Computed values

Q: What does DFT-PBEsol give for CuZnGaSe3 (space group Cm)?
A: The enthalpy of formation is -0.51 eV/atom.

Task: estimate the DFT-r2SCAN result for orthorhombic BaSrHfS4 (space group No. 63).
Answer: enthalpy of formation -2.19 eV/atom

Task: estimate the DFT-PBEsol result for Sc4SiGe3 (space group Cm).
Answer: enthalpy of formation -0.91 eV/atom

Q: What does r2SCAN+rVV10 give for orthorhombic SiC9 (space group No. 58)?
A: The enthalpy of formation is 0.08 eV/atom.

Task: estimate the PBEsol+D3(BJ) result for rhombohedral SrAsH (space group No. 160).
Answer: enthalpy of formation -0.85 eV/atom

Task: estimate the DFT-PBEsol result for Hf2Co3Si (space group P63/mmc).
Answer: enthalpy of formation -0.70 eV/atom

Q: What does r2SCAN+rVV10 give for C8H6Cu2I2N2 (space group P21/c)?
A: The enthalpy of formation is -0.03 eV/atom.

Task: estimate the DFT-r2SCAN result for Fe3Ga (space group Pm-3n).
Answer: enthalpy of formation -0.06 eV/atom